Calculated properties

| formula | symmetry | case | functional | remark | result |
|---|---|---|---|---|---|
| Ni21Zn2B20 | I4/mmm, tetragonal | - | r2SCAN | - | colour CIELAB (L*) 73; colour CIELAB (a*) -4; colour CIELAB (b*) 4; colour CIELAB (C*) 6 |
| Sr2Pd12P7 | P-3, trigonal | - | r2SCAN | - | mean Bader basin volume (Sr) 16.6 Å³; mean Bader basin volume (Pd) 16.3 Å³; mean Bader basin volume (P) 15.5 Å³ |
| HfAuCu4 | F-43m | - | PET-OMat-S (machine-learned potential) | - | lowest optical phonon at the zone centre (negative if imaginary) 98.22 cm⁻¹ |
| BaIrAl9 | P6_3/mmc, hexagonal | - | r2SCAN | - | electrons per atom (filled shells, Ba 5p) 5.9; band centre from the Fermi level (filled shells, Ba 5p) -13.82 eV; electrons per atom (filled shells, Ir 5d) 8.2; band centre from the Fermi level (filled shells, Ir 5d) -3.95 eV; electrons per atom (filled shells, Al 3p) 2.2; band centre from the Fermi level (filled shells, Al 3p) -3.73 eV |
| R-3 BaSnF6(01-12) on Pnma K2SO4(010) | - | - | r2SCAN+rVV10 | - | work of separation 0.49 J/m²; shortest distance across 2.17 Å; interface dipole 0.91 eV |
| Y6MgNi2 | Immm | - | r2SCAN | - | magnetic moment 0.00 μB/atom |
| Bi2Sn3Se6 | R-3m, rhombohedral | n-type conduction | r2SCAN+SOC | The undoped crystal's own electrons and holes change the coefficient by 10 μV/K or more up to 10²⁰ per cm³ at 300 K, up to 10²⁰ at 600 K and up to 10²⁰ at 900 K, and the second set's often at heavier doping and lower temperature too. Those values, of which some even have their sign reversed, hang on the overlap, and on giving electrons and holes the same relaxation time. r2SCAN can close a real gap. HSE06 gives these bands a gap of 0.06 eV | Seebeck coefficient at 900 K (doping 1e+18 per cm³) 84 μV/K; Seebeck coefficient at 900 K (doping 1e+19 per cm³) 79 μV/K; Seebeck coefficient at 900 K (doping 1e+21 per cm³) -89 μV/K |
| PdAg2Au2 | Pmmn, orthorhombic | 2/2 SL | EAM (force field) | - | bulk modulus 133 GPa |
| Ti3InN | Cmmm | (010) surface, ending in 2 Ti over Ti | r2SCAN | - | work function 3.95 eV |
| Mg3Sn3Se2Te4 | C2/m, monoclinic | - | HSE06 | - | calculated band gap 0.22 eV |
| Y8CuSe4S3 | R-3m, rhombohedral | - | r2SCAN | - | bulk modulus 80 GPa |
| Y2CoAuC | P4/mmm, tetragonal | - | r2SCAN | - | states at Fermi level with spin-orbit coupling 0.43 per eV per atom |